Simulation summary

tetragonal AuPt in P4/mmm; WC; volume of the unit cell: 32.49 Å³; number of formula units Z: 1
orthorhombic AsBiCa2Mg in Cmc21; LDA; volume of the unit cell (20 atoms): 520.7 Å³
Sr2MnGa3O8 in P21; PBE+U; volume of the unit cell: 418.9 Å³; number of atoms in the cell: 28; volume per atom: 14.96 Å³
Sr2CrCoO6 in P4/mmm; GGA-PBEsol; volume of the unit cell: 108.4 Å³; number of formula units Z: 1